{"formula": "Sr2Pd7", "sg": "R-3m", "xc": "r²SCAN", "DOS at the Fermi level [per eV per atom]": 0.78}
{"formula": "tetragonal CmSiO4", "sg": "I4_1/amd, tetragonal", "xc": "r²SCAN", "E_form [eV per atom]": -3.0}
{"formula": "tetragonal ZnGa3Sb4", "sg": "I-42m, tetragonal", "xc": "r2SCAN+rVV10", "average QTAIM charge of Zn [e]": 0.27, "average QTAIM charge of Ga [e]": 0.33, "average QTAIM charge of Sb [e]": -0.32}
{"formula": "orthorhombic NdBiAl2O6", "sg": "Imm2, orthorhombic", "case": "(130) surface", "xc": "r2SCAN+rVV10", "remark": "4f levels left out", "surface ionisation energy [eV]": 6.0}
{"formula": "rhombohedral Mn2Se2S", "sg": "R-3m, rhombohedral", "xc": "r2SCAN+rVV10", "computed insulating-spin bandgap [eV]": 1.12}
{"formula": "cubic Si(110)/cubic La2O3(110) heterojunction", "xc": "r2SCAN+rVV10 with HSE06 band edges", "VBO (Si − La2O3) [eV]": 2.80, "CBO (Si − La2O3) [eV]": -0.99, "expt.": "the interface of Si with La2O3: valence band offset 3 eV (in size, film, XPS), conduction band offset 2.3 eV (in size, film, XPS)"}
{"formula": "orthorhombic Bi3InS6", "sg": "Cmc2_1, orthorhombic", "xc": "r2SCAN+rVV10", "elastic constant C11 [GPa]": 91.3, "elastic constant C12 [GPa]": 27.8, "elastic constant C13 [GPa]": 53.0, "elastic constant C22 [GPa]": 84.6, "elastic constant C23 [GPa]": 38.4, "elastic constant C33 [GPa]": 105}
{"formula": "perovskite LaLuO3", "case": "O monovacancy, crystallographic site 4c, frac. coords. [0.45, 0.25, 0.62]", "xc": "r2SCAN with HSE06 band edges", "remark": "further charges may be stable", "(+2/+1) level relative to the valence band maximum [eV]": 3.08, "(+2/+1) level's depth below the conduction band minimum [eV]": 3.28, "(+1/0) level relative to the valence band maximum [eV]": 4.10, "(+1/0) level's depth below the conduction band minimum [eV]": 2.27, "(0/-2) level relative to the valence band maximum [eV]": 5.39, "(0/-2) level's depth below the conduction band minimum [eV]": 0.97}
{"formula": "perovskite LiNiH3", "case": "N at the H position, 1 of 24 replaced", "xc": "PBEsol+DMFT", "maximum dynamically screened moment of a d shell in the paramagnetic state [μB]": 0.121, "largest instantaneous d-shell moment m_inst [μB]": 1.067}
{"formula": "Mn2Cr3GaS8", "sg": "R-3m", "case": "Cu substituting for Mn, 1 in 4", "xc": "r2SCAN+rVV10", "remark": "doubtful: the moment doesn't fit the electron count, so bands are partly filled on this k-mesh", "computed largest spacing between adjacent energy levels near the Fermi level [eV]": 0.677, "computed electronic gap between occupied and empty levels [eV]": 0.000}
{"formula": "LiNbO3-type FeScO3", "sg": "R3c", "xc": "r²SCAN", "mean Fe spin moment together with the spin it induces in its surroundings [μB]": 4.74}
{"formula": "face-centered cubic Au(110)/orthorhombic SrN6(011)", "xc": "r2SCAN+rVV10", "shortest nearest-neighbour distance across the interface [Å]": 2.29, "interface dipole [eV]": 0.69}